Simulation summary

We ran band alignment in G0W0 (on r2SCAN's bands) on the (110) facet of LiN3Si2 (Cmc21) and found that its surface quasiparticle ionisation energy (IE) from G_0W_0 is 7.13 eV and its E_vac − E_CBM (G0W0, most stable face) is -0.30 eV.